DFT results

Crystal, Symmetry, Case, Functional, Remark, Result
tetragonal NbF₄, I4/mmm, -, r2SCAN+rVV10, -, pressure derivative of the highest mode frequency 0.3 cm-1/GPa; Gruneisen parameter of the highest phonon mode 0.02; smallest Gruneisen parameter of phonon modes at 50 cm-1 and above -0.07; volumetric elastic modulus 36 GPa
rhombohedral BaNb₂O₃(AsO₄)₂, R3̄m, p-type transport, r2SCAN with spin–orbit coupling, -, Seebeck coefficient S at T = 600 K and doping concentration 1e+18 cm⁻³ 810 μV K⁻¹; Seebeck coefficient S at T = 600 K and doping concentration 1e+19 cm⁻³ 612 μV K⁻¹; Seebeck coefficient S at T = 600 K and doping concentration 1e+20 cm⁻³ 414 μV K⁻¹; Seebeck coefficient S at T = 600 K and doping concentration 1e+21 cm⁻³ 213 μV K⁻¹
cubic MgZnSn, F4̄3m, -, r2SCAN, -, density of states at the Fermi level with spin-orbit coupling 0.19 per eV per atom
AgZnPO4, P21/c, "O vacancy, site 4e at 0.35 0.67 0.12, in the growth that favours it most", r2SCAN with HSE06 band edges, further charges may be stable, formation energy (EF = Eg/2) 2.91 eV
orthorhombic LiV₂O₅, Cmc2₁, -, r2SCAN+U, -, density ρ 3.13 g/cc
tetragonal MgNiRh₂, P4/mmm, -, r2SCAN, -, worst-axis ρ0λ 11.0 ×10⁻¹⁶ Ω m²
orthorhombic SrLa₂O₄, Cmcm, -, r2SCAN, -, modulus of rigidity 26.0 GPa; elastic modulus 71.7 GPa; negative ratio of transverse to axial strain 0.38; density ρ 5.86 g/cc; bulk modulus (K) 99.2 GPa; universal anisotropy index A^U 10
tetragonal LaZn₂Ga₂, I4/mmm, -, r2SCAN, -, modulus of rigidity 44.6 GPa; elastic modulus 113 GPa; negative ratio of transverse to axial strain 0.26; density ρ 6.96 g/cc; bulk modulus (K) 78.3 GPa; universal anisotropy index A^U 0.36
orthorhombic MnSn₂TeO₈, Cmmm, -, r2SCAN+U, -, stiffness matrix element C11 369 GPa; stiffness matrix element C12 20.5 GPa; stiffness matrix element C13 137 GPa; stiffness matrix element C22 381 GPa; stiffness matrix element C23 125 GPa; stiffness matrix element C33 381 GPa
monoclinic K₂TlGaI₄, P2/m, -, r2SCAN+rVV10, -, Vzz(Tl) -1.15 ×10²¹ V/m²; asymmetry parameter η of the Tl EFG tensor 0.74; Vzz(Ga) 0.157 ×10²¹ V/m²; asymmetry parameter η of the Ga EFG tensor 0.34; absolute value of eQV_zz/h at the gallium nucleus 0.651 MHz; highest Ga NQR frequency 0.331 MHz
monoclinic La₂NiGeO₆, P2₁/c, -, r2SCAN+U, -, theoretical smallest direct gap 3.63 eV
monoclinic V₃OF₅, C2/m, -, PBEsol+U, -, wavenumber ν̃ of the most intense IR line 451 cm^-1; intensity of the strongest IR band 672 km/mol; IR intensity summed over all modes 3624 km/mol; frequency of the highest polar LO mode 564 cm^-1